Calculated properties

Pb2AlZr5 (I4/mcm, tetragonal) by DFT-r2SCAN => unit cell volume 715.2 Å³, number of atoms in the cell 32, volume per atom 22.35 Å³
AcZnAsO (P4/nmm) by MACE-MPA-0 (machine-learned potential) => conventional cell volume 161.6 Å³, number of formula units Z 2, volume per atom 20.20 Å³
FeCu2O4 (Imma, orthorhombic) by r²SCAN+U+rVV10 => cell volume 283.4 Å³, number of formula units Z 4
Mn2CeBaO6 (P4/mmm, tetragonal) by SevenNet-l3i5 (machine-learned potential) => volume of the unit cell (10 atoms) 124.8 Å³, volume per atom 12.48 Å³
Zr3HfO (Pm-3m, cubic) by r²SCAN+rVV10 => volume of the unit cell (5 atoms) 92.35 Å³
Mg3Si2 (P4/mbm, tetragonal) by TM => unit cell volume 185.0 Å³, number of atoms in the cell 10, volume per atom 18.50 Å³
NiCr3Ru4B8O24 (P1, triclinic) by DFT-r2SCAN => unit cell volume 356.4 Å³, number of atoms in the cell 40
CuAu-type In0.5Ga0.5P by GFN1-xTB (tight binding) => unit cell volume (4 atoms) 96.26 Å³